First-principles data

We ran r²SCAN on orthorhombic AuC$_2$Nb$_4$ in #63 and found that its unscreened plasma energy of the conduction electrons is 2.78 eV, its lowest principal unscreened plasma frequency is 1.90 eV, its lowest plasmon excitation energy is 17.88 eV, its opaque-surface solar absorptance α$_{sol}$ is 43 %, its visible light transmittance of a 10 nm film is 23 % and its width of the photon-energy range with hyperbolic dispersion is 0.00 eV.
We ran r²SCAN on rhombohedral ordered SrCu$_3$Ga$_{0.5}$Al$_{0.5}$ in #166 and found that its unscreened plasma energy of the conduction electrons is 3.51 eV, its lowest principal unscreened plasma frequency is 3.23 eV, its lowest plasmon excitation energy is 11.18 eV, its −Re(ε)/Im(ε) at a wavelength of 633 nm is 1.0, its opaque-surface solar absorptance α$_{sol}$ is 33 % and its visible light transmittance of a 10 nm film is 38 %.
We ran r²SCAN on tetragonal AgMg$_4$ in #139 and found that its unscreened plasma energy of the conduction electrons is 7.16 eV, its lowest principal unscreened plasma frequency is 7.10 eV, its lowest plasmon excitation energy is 10.13 eV, its −Re(ε)/Im(ε) at a wavelength of 633 nm is 1.9, its opaque-surface solar absorptance α$_{sol}$ is 15 % and its visible light transmittance of a 10 nm film is 20 %.
We ran r2SCAN+U on Sr2CrReO6 in Fm-3m and found that its unscreened plasma energy of the conduction electrons is 2.36 eV, its lowest plasmon excitation energy is 1.04 eV, its transparency window width above the plasmon energy is 1.60 eV, its opaque-surface solar absorptance α$_{sol}$ is 76 %, its visible light transmittance of a 10 nm film is 91 % and its avg. Im ε$_{inter}$ for λ from 800 to 2500 nm is 0.22.
When orthorhombic BaGa$_2$Pt$_2$ in #70 is calculated with r²SCAN, the unscreened plasma energy of the conduction electrons is 2.47 eV, the lowest principal unscreened plasma frequency is 1.81 eV, the lowest plasmon excitation energy is 12.04 eV, the opaque-surface solar absorptance α$_{sol}$ is 48 %, the visible light transmittance of a 10 nm film is 36 % and the width of the photon-energy range with hyperbolic dispersion is 0.00 eV.
When tetragonal Pb$_4$Pt in #125 is calculated with r²SCAN, the unscreened plasma energy of the conduction electrons is 4.81 eV, the lowest principal unscreened plasma frequency is 4.68 eV, the −Re(ε)/Im(ε) at a wavelength of 633 nm is 0.78, the opaque-surface solar absorptance α$_{sol}$ is 29 %, the visible light transmittance of a 10 nm film is 24 % and the avg. Im ε$_{inter}$ for λ from 800 to 2500 nm is 59.
When cubic ordered Sr$_{0.5}$Ca$_{0.5}$Zn$_2$ in #216 is calculated with r²SCAN, the unscreened plasma energy of the conduction electrons is 5.55 eV, the lowest plasmon excitation energy is 10.99 eV, the −Re(ε)/Im(ε) at a wavelength of 633 nm is 2.0, the opaque-surface solar absorptance α$_{sol}$ is 24 %, the visible light transmittance of a 10 nm film is 38 % and the avg. Im ε$_{inter}$ for λ from 800 to 2500 nm is 39.
When monoclinic S$_8$Sc$_3$Zr$_2$ in #12 is calculated with r²SCAN, the unscreened plasma energy of the conduction electrons is 1.66 eV, the lowest principal unscreened plasma frequency is 0.96 eV, the lowest plasmon excitation energy is 19.30 eV, the opaque-surface solar absorptance α$_{sol}$ is 73 %, the visible light transmittance of a 10 nm film is 58 % and the width of the photon-energy range with hyperbolic dispersion is 0.19 eV.